Task: estimate the HSE06 result for the P_Si defect (site 1 of 5) in Ti3Si5C8 (P3m1) (5% P-doped).
Answer: calculated gap between the highest occupied and lowest unoccupied levels 0.000 eV and maximum local spin moment 0.057 μB

Q: What does r²SCAN give for the neutral Va_O defect (site 1 of 6) in VNbTa2O10 (Amm2) (28-atom supercell)?
A: The calculated gap between the highest occupied and lowest unoccupied levels is 0.352 eV.

Task: estimate the r2SCAN+D3(BJ) result for GeC (P2/m) (remark: doubtful).
Answer: calculated gap between the highest occupied and lowest unoccupied levels 0.000 eV

Task: estimate the r²SCAN result for the neutral Vac_P defect (site 1 of 3) in In2PSb (Pm) (24-atom supercell).
Answer: calculated gap between the highest occupied and lowest unoccupied levels 0.000 eV

Task: estimate the DD-RSH-CAM result for Sb substituting for Mg in RbKMgCl4 (I4mm) (1 in 5).
Answer: calculated gap between the highest occupied and lowest unoccupied levels 4.027 eV, cell spin magnetic moment 1 μB and maximum local spin moment 0.412 μB

Q: What does PBEsol give for Pd substituting for Cu in Cu2ZnGeTe4 (I-42m) (12.5% Pd)?
A: The calculated gap between the highest occupied and lowest unoccupied levels is 0.000 eV.

Task: estimate the r²SCAN result for the Cd_In defect (site 1 of 3) in Ga3In3As2Sb4 (P3m1) (1 of 9 replaced).
Answer: calculated gap between the highest occupied and lowest unoccupied levels 0.000 eV

Task: estimate the PBEsol result for the neutral Vac_Al defect in AlGa3N4 (I-42m) (32-atom supercell).
Answer: calculated gap between the highest occupied and lowest unoccupied levels 0.000 eV

Task: estimate the BEEF-vdW result for ZnHg7Se3Te5 (Cm).
Answer: calculated gap between the highest occupied and lowest unoccupied levels 0.000 eV

Q: What does LDA give for Al3Ga3In2Sb8 (P1)?
A: The calculated gap between the highest occupied and lowest unoccupied levels is 0.016 eV.